DFT results

Calculations on Mg2InNbO6 (R3) with r²SCAN yield an isotropic average of the static dielectric tensor of 16.5, an average polar phonon energy of 79 meV and an average phonon energy of 46 meV.

Calculations on LiGe2N3 (Cmc2_1, orthorhombic) with r²SCAN yield an isotropic average of the static dielectric tensor of 9.0, an average polar phonon energy of 91 meV and an average phonon energy of 57 meV.

With r²SCAN, we obtain for BaSrZnP2 (Cmc2_1, orthorhombic) an isotropic average of the static dielectric tensor of 17.2, an average polar phonon energy of 31 meV and an average phonon energy of 20 meV.

With r²SCAN, we obtain for chalcopyrite MgGeAs2 an isotropic average of the static dielectric tensor of 12.1, an average polar phonon energy of 37 meV and an average phonon energy of 24 meV.

Calculations on chalcopyrite ZnGeP2 (I-42d, tetragonal) with r²SCAN yield an isotropic average of the static dielectric tensor of 12.2, an average polar phonon energy of 46 meV and an average phonon energy of 30 meV. Measurements on ZnGeP2 (I-42d) find a static permittivity of 11.48 (chalcopyrite).